First-principles data

Within DFT-r2SCAN, copper(I) sulfate in C2/c, #15 (at T = 300 K) is found to have a median relaxation time τ of the heat carriers in the most thermally resistive direction of 3.3 ps.